Li4Rh2ZnPb in #160 by MACE-MPA-0 (machine-learned potential) => unit cell volume (hexagonal axes, Z = 3) 363.7 Å³